Calculated properties

crystal & space group & method & remark & result \\
\hline
O5 Sn2 Zn1 & Cmcm, no. 63 & r2SCAN + spin-orbit coupling & - & undoped Seebeck coefficient at 900 K in the density-of-states scattering model -872 uV/K \\
Na1 Sm1 Te2 & R$\bar{3}$m, no. 166 & HSE & - & undoped Seebeck coefficient at 900 K in the density-of-states scattering model -363 uV/K \\
ε-HfH2 & I4/mmm & HSE06 + spin-orbit coupling & - & undoped Seebeck coefficient at 300 K in the density-of-states scattering model -10 uV/K; undoped Seebeck coefficient at 600 K in the density-of-states scattering model -22 uV/K; undoped Seebeck coefficient at 900 K in the density-of-states scattering model -32 uV/K \\
Be1 Cu2 Sn1 Te4 & I$\bar{4}$, no. 82 & r2SCAN + spin-orbit coupling & The undoped crystal's own electrons and holes change the coefficient by 10 μV/K or more up to 10¹⁸ per cm³ at 300 K, up to 10¹⁹ at 600 K and up to 10²⁰ at 900 K, and the second set's often at heavier doping and lower temperature too. Those values, of which some even have their sign reversed, hang on the gap, and on giving electrons and holes the same relaxation time. r2SCAN usually makes a gap too narrow. HSE06 gives these bands a gap of 0.57 eV & undoped Seebeck coefficient at 300 K in the density-of-states scattering model -63 uV/K; undoped Seebeck coefficient at 600 K in the density-of-states scattering model -59 uV/K; undoped Seebeck coefficient at 900 K in the density-of-states scattering model -36 uV/K \\
B7 W1 Y3 & Cmcm, no. 63 & r2SCAN + spin-orbit coupling & The undoped crystal's own electrons and holes change the coefficient by 10 μV/K or more up to 10²¹ per cm³ at 300 K, up to 10²¹ at 600 K and up to 10²¹ at 900 K, and the second set's often at heavier doping and lower temperature too. Those values, of which some even have their sign reversed, hang on the overlap, and on giving electrons and holes the same relaxation time. r2SCAN can close a real gap. HSE06 gives these bands no gap & undoped Seebeck coefficient at 300 K in the density-of-states scattering model 9 uV/K; undoped Seebeck coefficient at 600 K in the density-of-states scattering model 5 uV/K; undoped Seebeck coefficient at 900 K in the density-of-states scattering model -2 uV/K \\
ordered AgIn$_{0.5}$Ga$_{0.5}$O$_{2}$ & P$\bar{3}$m1, no. 164 & r2SCAN + spin-orbit coupling & The undoped crystal's own electrons and holes change the coefficient by 10 μV/K or more up to 10¹⁸ per cm³ at 600 K and up to 10¹⁹ at 900 K, and the second set's often at heavier doping and lower temperature too. Those values, of which some even have their sign reversed, hang on the gap, and on giving electrons and holes the same relaxation time. r2SCAN usually makes a gap too narrow. HSE06 gives these bands a gap of 1.74 eV & undoped Seebeck coefficient at 600 K in the density-of-states scattering model -649 uV/K; undoped Seebeck coefficient at 900 K in the density-of-states scattering model -425 uV/K \\
CaLaCuSe2S & Cmcm & r2SCAN + spin-orbit coupling & - & undoped Seebeck coefficient at 900 K in the density-of-states scattering model -767 uV/K \\
ordered Mg$_{0.5}$Hg$_{0.5}$Se & P3m1, no. 156 & HSE06 + spin-orbit coupling & - & undoped Seebeck coefficient at 600 K in the density-of-states scattering model -867 uV/K; undoped Seebeck coefficient at 900 K in the density-of-states scattering model -576 uV/K \\
CoSb3 & Im-3 & r2SCAN + spin-orbit coupling & The undoped crystal's own electrons and holes change the coefficient by 10 μV/K or more up to 10¹⁸ per cm³ at 600 K and up to 10¹⁹ at 900 K, and the second set's often at heavier doping and lower temperature too. Those values hang on the gap, and on giving electrons and holes the same relaxation time. HSE06 gives these bands a gap of 0.65 eV & undoped Seebeck coefficient at 300 K in the density-of-states scattering model 642 uV/K; undoped Seebeck coefficient at 600 K in the density-of-states scattering model 283 uV/K; undoped Seebeck coefficient at 900 K in the density-of-states scattering model 189 uV/K \\
Ag2BeGeSe4 & I-4 & r2SCAN + spin-orbit coupling & The undoped crystal's own electrons and holes change the coefficient by 10 μV/K or more up to 10¹⁸ per cm³ at 900 K, and the second set's often at heavier doping and lower temperature too. Those values hang on the gap, and on giving electrons and holes the same relaxation time. r2SCAN usually makes a gap too narrow. HSE06 gives these bands a gap of 1.63 eV & undoped Seebeck coefficient at 600 K in the density-of-states scattering model -894 uV/K; undoped Seebeck coefficient at 900 K in the density-of-states scattering model -580 uV/K \\
Ge1 Pt1 Se3 & C2/m, no. 12 & r2SCAN + spin-orbit coupling & The undoped crystal's own electrons and holes change the coefficient by 10 μV/K or more up to 10¹⁸ per cm³ at 900 K, and the second set's often at heavier doping and lower temperature too. Those values hang on the gap, and on giving electrons and holes the same relaxation time. r2SCAN usually makes a gap too narrow. HSE06 gives these bands a gap of 1.34 eV & undoped Seebeck coefficient at 600 K in the density-of-states scattering model -608 uV/K; undoped Seebeck coefficient at 900 K in the density-of-states scattering model -418 uV/K \\
silver thioarsenate & P$\bar{4}$3n, no. 218 & r2SCAN + spin-orbit coupling & The undoped crystal's own electrons and holes change the coefficient by 10 μV/K or more up to 10¹⁸ per cm³ at 600 K and up to 10¹⁹ at 900 K, and the second set's often at heavier doping and lower temperature too. Those values, of which some even have their sign reversed, hang on the gap, and on giving electrons and holes the same relaxation time. r2SCAN usually makes a gap too narrow. HSE06 gives these bands a gap of 1.38 eV & undoped Seebeck coefficient at 600 K in the density-of-states scattering model -546 uV/K; undoped Seebeck coefficient at 900 K in the density-of-states scattering model -354 uV/K \\
chalcopyrite magnesium germanium arsenide & - & r2SCAN + spin-orbit coupling & - & undoped Seebeck coefficient at 600 K in the density-of-states scattering model -937 uV/K; undoped Seebeck coefficient at 900 K in the density-of-states scattering model -605 uV/K \\
silver niobium oxide & Pm$\bar{3}$m, no. 221 & r2SCAN + spin-orbit coupling & - & undoped Seebeck coefficient at 900 K in the density-of-states scattering model -1020 uV/K \\
Ge1 Hf1 Se1 & P4/nmm, no. 129 & r2SCAN + spin-orbit coupling & The undoped crystal's own electrons and holes change the coefficient by 10 μV/K or more up to 10²⁰ per cm³ at 300 K, up to 10²¹ at 600 K and up to 10²¹ at 900 K, and the second set's often at heavier doping and lower temperature too. Those values hang on the overlap, and on giving electrons and holes the same relaxation time. r2SCAN can close a real gap. HSE06 gives these bands no gap & undoped Seebeck coefficient at 600 K in the density-of-states scattering model 29 uV/K; undoped Seebeck coefficient at 900 K in the density-of-states scattering model 44 uV/K \\
S2 Sr1 Te1 & C2/c, no. 15 & r2SCAN + spin-orbit coupling & The undoped crystal's own electrons and holes change the coefficient by 10 μV/K or more up to 10¹⁹ per cm³ at 900 K, and the second set's often at heavier doping and lower temperature too. Those values, of which some even have their sign reversed, hang on the gap, and on giving electrons and holes the same relaxation time. r2SCAN usually makes a gap too narrow. HSE06 gives these bands a gap of 1.45 eV & undoped Seebeck coefficient at 600 K in the density-of-states scattering model -762 uV/K; undoped Seebeck coefficient at 900 K in the density-of-states scattering model -512 uV/K \\
monoclinic barium bismuthate & C2/m, no. 12 & HSE06 + spin-orbit coupling & - & undoped Seebeck coefficient at 600 K in the density-of-states scattering model -473 uV/K; undoped Seebeck coefficient at 900 K in the density-of-states scattering model -319 uV/K \\
ordered Hg$_{0.5}$Zn$_{0.5}$S & Pmn2$_{1}$, no. 31 & HSE06 + spin-orbit coupling & - & undoped Seebeck coefficient at 900 K in the density-of-states scattering model -811 uV/K \\
Cd1 O3 Pb1 & Pnma, no. 62 & r2SCAN + spin-orbit coupling & The undoped crystal's own electrons and holes change the coefficient by 10 μV/K or more up to 10¹⁹ per cm³ at 300 K, up to 10²⁰ at 600 K and up to 10²¹ at 900 K, and the second set's often at heavier doping and lower temperature too. Those values, of which some even have their sign reversed, hang on the gap, and on giving electrons and holes the same relaxation time. r2SCAN usually makes a gap too narrow & undoped Seebeck coefficient at 900 K in the density-of-states scattering model -65 uV/K \\
Ca2CdAs2 & Cmc21 & HSE06 + spin-orbit coupling & - & undoped Seebeck coefficient at 900 K in the density-of-states scattering model -773 uV/K \\
IrBiP & P21/c & r2SCAN + spin-orbit coupling & The undoped crystal's own electrons and holes change the coefficient by 10 μV/K or more up to 10¹⁸ per cm³ at 300 K, up to 10¹⁹ at 600 K and up to 10²⁰ at 900 K, and the second set's often at heavier doping and lower temperature too. Those values, of which some even have their sign reversed, hang on the gap, and on giving electrons and holes the same relaxation time. r2SCAN usually makes a gap too narrow. HSE06 gives these bands a gap of 0.44 eV & undoped Seebeck coefficient at 300 K in the density-of-states scattering model -76 uV/K; undoped Seebeck coefficient at 600 K in the density-of-states scattering model -99 uV/K; undoped Seebeck coefficient at 900 K in the density-of-states scattering model -91 uV/K \\
Ag2 Cd1 S1 Sn1 Te3 & Cm, no. 8 & HSE06 + spin-orbit coupling & - & undoped Seebeck coefficient at 300 K in the density-of-states scattering model -907 uV/K; undoped Seebeck coefficient at 600 K in the density-of-states scattering model -481 uV/K; undoped Seebeck coefficient at 900 K in the density-of-states scattering model -320 uV/K \\
antiperovskite Ho$_{3}$AlC & - & HSE & - & undoped Seebeck coefficient at 300 K in the density-of-states scattering model 11 uV/K; undoped Seebeck coefficient at 600 K in the density-of-states scattering model 4 uV/K; undoped Seebeck coefficient at 900 K in the density-of-states scattering model -9 uV/K \\
As1 P1 Ru1 & Pmn2$_{1}$, no. 31 & r2SCAN + spin-orbit coupling & The undoped crystal's own electrons and holes change the coefficient by 10 μV/K or more up to 10¹⁸ per cm³ at 600 K and up to 10¹⁹ at 900 K, and the second set's often at heavier doping and lower temperature too. Those values hang on the gap, and on giving electrons and holes the same relaxation time. r2SCAN usually makes a gap too narrow. HSE06 gives these bands a gap of 0.98 eV & undoped Seebeck coefficient at 300 K in the density-of-states scattering model 573 uV/K; undoped Seebeck coefficient at 600 K in the density-of-states scattering model 101 uV/K; undoped Seebeck coefficient at 900 K in the density-of-states scattering model -75 uV/K \\
As2 Er2 Ni1 & P6$_{3}$/mmc, no. 194 & r2SCAN + spin-orbit coupling & The undoped crystal's own electrons and holes change the coefficient by 10 μV/K or more up to 10²¹ per cm³ at 300 K, up to 10²¹ at 600 K and up to 10²¹ at 900 K, and the second set's often at heavier doping and lower temperature too. Those values, of which some even have their sign reversed, hang on the overlap, and on giving electrons and holes the same relaxation time. r2SCAN can close a real gap. In the DFT code and without spin-orbit coupling, HSE06 gives these bands no gap & undoped Seebeck coefficient at 300 K in the density-of-states scattering model 13 uV/K; undoped Seebeck coefficient at 600 K in the density-of-states scattering model 14 uV/K; undoped Seebeck coefficient at 900 K in the density-of-states scattering model 13 uV/K \\
2H-tungsten telluride & P6$_{3}$/mmc, no. 194 & r2SCAN + spin-orbit coupling & The undoped crystal's own electrons and holes change the coefficient by 10 μV/K or more up to 10¹⁹ per cm³ at 900 K, and the second set's often at heavier doping and lower temperature too. Those values hang on the gap, and on giving electrons and holes the same relaxation time. r2SCAN usually makes a gap too narrow. HSE06 gives these bands a gap of 0.98 eV & undoped Seebeck coefficient at 600 K in the density-of-states scattering model 289 uV/K; undoped Seebeck coefficient at 900 K in the density-of-states scattering model 163 uV/K \\
Ba3 Sn2 & P4$_{3}$2$_{1}$2, no. 96 & r2SCAN + spin-orbit coupling & The undoped crystal's own electrons and holes change the coefficient by 10 μV/K or more up to 10¹⁹ per cm³ at 600 K and up to 10²⁰ at 900 K, and the second set's often at heavier doping and lower temperature too. Those values, of which some even have their sign reversed, hang on the gap, and on giving electrons and holes the same relaxation time. r2SCAN usually makes a gap too narrow. HSE06 gives these bands a gap of 0.71 eV & undoped Seebeck coefficient at 300 K in the density-of-states scattering model -616 uV/K; undoped Seebeck coefficient at 600 K in the density-of-states scattering model -328 uV/K; undoped Seebeck coefficient at 900 K in the density-of-states scattering model -203 uV/K \\
ordered CdTe$_{0.25}$Se$_{0.25}$S$_{0.5}$ & I$\bar{4}$2m, no. 121 & r2SCAN + spin-orbit coupling & The undoped crystal's own electrons and holes change the coefficient by 10 μV/K or more up to 10¹⁸ per cm³ at 900 K, and the second set's often at heavier doping and lower temperature too. Those values hang on the gap, and on giving electrons and holes the same relaxation time. r2SCAN usually makes a gap too narrow. HSE06 gives these bands a gap of 1.44 eV & undoped Seebeck coefficient at 600 K in the density-of-states scattering model -848 uV/K; undoped Seebeck coefficient at 900 K in the density-of-states scattering model -562 uV/K \\
Au1 Co1 S2 & P6$_{3}$/mmc, no. 194 & HSE06 + spin-orbit coupling & - & undoped Seebeck coefficient at 600 K in the density-of-states scattering model 774 uV/K; undoped Seebeck coefficient at 900 K in the density-of-states scattering model 511 uV/K \\
Bi2 S2 Te1 & R3m, no. 160 & r2SCAN + spin-orbit coupling & The undoped crystal's own electrons and holes change the coefficient by 10 μV/K or more up to 10¹⁸ per cm³ at 300 K, up to 10¹⁹ at 600 K and up to 10²⁰ at 900 K, and the second set's often at heavier doping and lower temperature too. Those values, of which some even have their sign reversed, hang on the gap, and on giving electrons and holes the same relaxation time. r2SCAN usually makes a gap too narrow. HSE06 gives these bands a gap of 0.31 eV & undoped Seebeck coefficient at 300 K in the density-of-states scattering model -316 uV/K; undoped Seebeck coefficient at 600 K in the density-of-states scattering model -196 uV/K; undoped Seebeck coefficient at 900 K in the density-of-states scattering model -144 uV/K \\
B1 Dy1 Pt3 & P4mm, no. 99 & HSE & - & undoped Seebeck coefficient at 300 K in the density-of-states scattering model 5 uV/K; undoped Seebeck coefficient at 600 K in the density-of-states scattering model 4 uV/K; undoped Seebeck coefficient at 900 K in the density-of-states scattering model 3 uV/K \\
S4 Sc2 Zn1 & Fd$\bar{3}$m, no. 227 & HSE06 + spin-orbit coupling & - & undoped Seebeck coefficient at 900 K in the density-of-states scattering model -831 uV/K \\